crystal; space group; functional; quasi-particle gap from single-shot GW [eV]; experiment
Ba2RbPBr2; P6_3/mmc; G0W0@r2SCAN; 2.63; -
NiSrTeO6; P312; G0W0@r2SCAN; 3.03; -
C; Immm; G0W0@r2SCAN; 1.77; C (diamond, Fd-3m): band gap 5.45 eV (298 K)
Y2OS2; P2_1/c; G0W0@r2SCAN; 4.09; -